Simulation summary

CdZn3Te4 in P-43m was studied in AMSET without the carriers' screening of phonons (r²SCAN's bands fitted to HSE06's, with spin-orbit coupling), where its Seebeck coefficient with 10¹⁹ electrons per cm³ at 900 K by AMSET equals -185 μV/K, its rate at which polar phonons scatter electrons in the pure crystal at 900 K equals 81.1 per ps, its share of polar phonons in the pure crystal's scattering of electrons at 900 K equals 93 % and its conductivity with 10¹⁹ electrons per cm³ at 900 K by AMSET equals 165 S/cm.
GaAlSb2 in R3m was studied in AMSET without the carriers' screening of phonons (r²SCAN's bands fitted to HSE06's, with spin-orbit coupling), where its Seebeck coefficient with 10¹⁹ electrons per cm³ at 900 K by AMSET equals -243 μV/K and its rate at which polar phonons scatter electrons in the pure crystal at 900 K equals 14.1 per ps.